| compound | space group | functional | entropy of lattice vibrations at 50 K [J/(mol K)] | entropy of lattice vibrations at 100 K [J/(mol K)] | entropy of lattice vibrations at 200 K [J/(mol K)] | entropy of lattice vibrations at 298 K [J/(mol K)] | entropy of lattice vibrations at 600 K [J/(mol K)] | entropy of lattice vibrations at 1000 K [J/(mol K)] | expt. |
|---|---|---|---|---|---|---|---|---|---|
| AlBiO₃ | No. 148 | r2SCAN+rVV10 | 9.5 | 26.5 | 61.5 | 93.5 | 166.0 | 226.0 | - |
| BeAg₂SiS₄ | No. 82 | r²SCAN | 36.8 | 86.4 | 168.8 | 232.8 | 360.0 | 459.2 | - |
| CrF3 | R-3c | r2SCAN+U | 3.2 | 16.0 | 48.4 | 76.8 | 138.0 | 186.8 | standard entropy = 22.44 cal/(mol K) (298 K) |
| C₄H₆Mn₂O₆ | No. 14 | r2SCAN+U+rVV10 | 20 | 68 | 166 | 245 | 437 | 616 | - |
| Ca₃BO₃P | No. 194 | r²SCAN | 8.0 | 41.6 | 112.8 | 168.8 | 285.6 | 380.0 | - |
| yttrium thiophosphate (YPS4) | No. 2 | r2SCAN+rVV10 | 17.4 | 51.6 | 114.0 | 162.0 | 258.0 | 332.4 | - |
| La₃AsO₃ | No. 12 | r²SCAN | 23.8 | 72.8 | 155.4 | 214.2 | 329.0 | 417.2 | - |
| SmCsO₂ | No. 194 | r²SCAN | 15.6 | 42.8 | 88.8 | 122.8 | 188.4 | 238.4 | - |
| silicon monotelluride (SiTe) | No. 36 | r2SCAN+rVV10 | 12.2 | 28.0 | 51.6 | 68.4 | 101.2 | 126.2 | - |
| ZrBaNaF₇ | No. 62 | r²SCAN | 23 | 78 | 183 | 263 | 424 | 549 | - |
| WYN₃ | No. 161 | r²SCAN | 7.5 | 27.0 | 67.0 | 100.5 | 174.0 | 234.5 | - |
| AuHf | No. 129 | r²SCAN | 12.4 | 35.4 | 66.0 | 85.2 | 119.6 | 145.0 | - |
| GST124 (GeSb2Te4) | No. 55 | r2SCAN+rVV10 | 74.9 | 161.7 | 271.6 | 338.8 | 459.2 | 548.1 | GeSb2Te4 (layered tetradymite-like, R-3m): standard entropy = 308.25 J/(mol K) (298 K, silver-saturated, extrapolated from 455-505 K, EMF of galvanic cells) |
| Zn2PdF6 | P-31m | r²SCAN | 16.2 | 61.2 | 153.9 | 226.8 | 372.6 | 484.2 | - |
| SnPdF₆ | No. 148 | r²SCAN | 20.0 | 63.2 | 144.0 | 206.4 | 332.8 | 431.2 | - |
| Y₆Ca₂BaO₁₂ | No. 174 | r²SCAN | 29 | 118 | 313 | 472 | 802 | 1063 | - |